Q: What does r2SCAN give for Zn5Se4S (R3m) (remark: signs depend on the cell's orientation)?
A: The piezoelectric charge constant (d15) is 0.3 pC/N, the piezoelectric charge constant (d22) is 0.1 pC/N, the piezoelectric charge constant (d31) is 0.1 pC/N and the piezoelectric charge constant (d33) is -0.4 pC/N.

Task: estimate the r²SCAN+D3(BJ) result for a neutral vacancy on the Te sublattice (V(Te)) (site 6 of 6) in triclinic BiInSb₂Te₆ (P1, triclinic) (supercell of 30 atoms).
Answer: average displacement of first-nearest-neighbor atoms away from the defect site -0.148 Å and maximum host-atom displacement 0.432 Å

Q: What does r2SCAN give for Mn3Pt (P-4m2)?
A: The crystal density is 10.25 g/cm^3, the crystal binding energy relative to isolated atoms is 4.31 eV/atom and the electronic density of states at the Fermi level N(E_F) is 0.59 per eV per atom.

Q: What does r2SCAN give for monoclinic Y₅Si₃O₁₂N (P2₁/m, monoclinic)?
A: The CB to CB+1 separation ΔE at the CBM k-point is 0.32 eV, the minimum splitting between the top two valence bands near the VBM is 0.00 eV, the m_h* along the lightest direction is 4.97 m0, the hole effective mass in the heaviest direction is 36.05 m0, the abs(E_v↑ − E_v↓) is 0.00 eV and the energy separation between the highest and second-highest valence bands at the VBM k-point is 0.14 eV.

Q: What does r2SCAN give for rhombohedral Fe₃Co₈Ga₅ (R3̄m, rhombohedral)?
A: The net magnetic moment μ is 0.0 μ_B/atom.

Task: estimate the r2SCAN result for orthorhombic dichromium boride.
Answer: crystal density 6.74 g/cm^3, energy relative to competing phases 58 meV atom⁻¹, crystal binding energy relative to isolated atoms 4.61 eV/atom and electronic density of states at the Fermi level N(E_F) 0.45 per eV per atom
Measurements on it find a density of 6.53 g/cm³ (orthorhombic, calculated from the unit cell).

Task: estimate the r2SCAN result for tetragonal Fe₄CoAl (P4/mmm, tetragonal).
Answer: Re(ε) at 633 nm -2.7 and dielectric loss factor ε″ at 633 nm wavelength 18

Task: estimate the r2SCAN result for tetragonal YRuPO (P4/nmm, tetragonal).
Answer: V/N 16 Å3/atom